Calculated properties

With r²SCAN, we obtain for Cs$_{2}$LiCo$_{3}$F$_{12}$ (R$\bar{3}$m) a volume of the conventional unit cell (hexagonal axes) of 805.7 Å³, a number of atoms in the cell of 54 and a volume per atom of 14.92 Å³.